Simulation summary

## MnFeNi4Ga2 [P4/mmm]
DFT-PBEsol results
unit-cell volume: 91.57 Å³
number of formula units Z: 1
volume per atom: 11.45 Å³

## monoclinic Ta3Nb2VN6 (tantalum niobium vanadium nitride) [Pm]
DFT-PBE results
cell volume V: 127.3 Å³
number of atoms in the cell: 12

## hexagonal intermetallic CuIn [P6/mmm]
DFT-r2SCAN results
unit cell volume: 110.4 Å³
number of atoms in the cell: 6

## Y5Al3 [I4/mcm]
DFT-r2SCAN results
cell volume (Z = 4): 843.5 Å³

## trigonal CsGaSbH [P3m1]
DFT-r2SCAN results
conventional cell volume (Z = 1): 114.3 Å³

## tetragonal Hf2TiO6 (hafnium titanium oxide) [P4_2/mnm]
DFT-r2SCAN results
unit cell volume: 212.6 Å³
number of formula units Z: 2

## monoclinic SrTaCu2As3 (strontium tantalum copper arsenide) [P2_1/c]
DFT-r2SCAN results
volume of the conventional unit cell: 634.2 Å³
number of atoms in the cell: 28
volume per atom: 22.65 Å³

## tetragonal Bi2Be2SiO7 [P-42_1m]
r2SCAN+rVV10 results
unit cell volume: 272.9 Å³
number of formula units Z: 2

## CaZn5S4Te2 [P3m1]
DFT-PBEsol results
cell volume: 280.3 Å³
number of formula units Z: 1
volume per atom: 23.36 Å³

## monoclinic KTh2S4 (potassium thorium sulfide) [P2_1/m]
DFT-r2SCAN results
unit-cell volume (14 atoms): 455.8 Å³

## tetragonal ordered In0.5Ga0.5N [P-4m2]
DFT-PBEsol results
unit cell volume (4 atoms): 53.25 Å³

## rhombohedral YBiAl2O6 (yttrium bismuth aluminum oxide) [R32]
DFT-PBE results
conventional cell volume (hexagonal axes, Z = 3): 322.1 Å³

## CaCu2O4 [I41/a]
r2SCAN+U+rVV10 results
unit cell volume: 302.1 Å³
number of formula units Z: 4

## RbNaHI [P4mm]
SevenNet-l3i5+D3(BJ) (machine-learned potential) results
unit-cell volume: 132.7 Å³
number of atoms in the cell: 4

## alpha-platinum(IV) oxide [P-3m1]
vdW-DF3-opt2 results
volume of the conventional unit cell (3 atoms): 34.98 Å³

## cubic Laves phase LaAl2 [Fd-3m]
r2SCAN+rVV10 results
unit cell volume: 533.5 Å³
number of atoms in the cell: 24

## tetragonal Hf2N2O [I4/mmm]
DFT-PBEsol results
remark: doubtful
volume of the unit cell: 170.1 Å³
number of formula units Z: 2

## tetragonal CaRhN (calcium rhodium nitride) [P4/mmm]
optB86b-vdW results
unit cell volume (Z = 1): 47.72 Å³
volume per atom: 15.91 Å³

## orthorhombic intermetallic Ag2CuSn [Pmn2_1]
DFT-PBEsol results
cell volume: 134.2 Å³
number of atoms in the cell: 8

## rhombohedral Ga3ScO6 (gallium scandium oxide) [R3]
MACE-MPA-0+D3(BJ) (machine-learned potential) results
unit-cell volume (hexagonal axes): 308.5 Å³
number of formula units Z: 3

## monoclinic intermetallic Ni7In3 [C2/m]
PET-OMat-S (machine-learned potential) results
cell volume V: 270.4 Å³
number of formula units Z: 2
volume per atom: 13.52 Å³

## orthorhombic intermetallic TiInSn [Cmcm]
DFT-PBEsol results
unit cell volume: 242.5 Å³
number of formula units Z: 4

## tetragonal K2CuAuI6 (potassium copper gold iodide) [I4/mmm]
DFT (LDA) results
unit cell volume (20 atoms): 694.5 Å³

## orthorhombic MgScGaSe4 (magnesium scandium gallium selenide) [P222]
DFT (LDA) results
conventional cell volume: 180.6 Å³
number of formula units Z: 1

## hexagonal ordered In0.5Ga0.5S [P-6m2]
PBE+D4 results
volume of the conventional unit cell: 188.7 Å³
number of atoms in the cell: 8
volume per atom: 23.59 Å³

## tetragonal ordered LaAs0.5P0.5 [P4/mmm]
DFT-PBEsol results
cell volume (4 atoms): 110.4 Å³

## rhombohedral Lu3InS6 (lutetium indium sulfide) [R3]
SevenNet-0 (machine-learned potential) results
unit-cell volume (hexagonal axes, Z = 3): 711.5 Å³

## hexagonal FrCa(CO3)F [P-62m]
DFT-r2SCAN results
volume of the unit cell (Z = 3): 349.2 Å³

## bcc tantalum metal
r2SCAN+rVV10 results
volume of the conventional unit cell (2 atoms): 35.76 Å³

## NaCl-type magnesium selenide
PET-OMAD-S (machine-learned potential) results
volume of the conventional unit cell (Z = 4): 161.6 Å³

## SrZrO3 [Pnma]
rigid-ion Morse (force field) results
unit-cell volume: 280.5 Å³
number of atoms in the cell: 20
volume per atom: 14.03 Å³

## orthorhombic ordered HgS0.25Se0.75 [Amm2]
DFT-PBEsol results
unit cell volume: 450.8 Å³
number of atoms in the cell: 16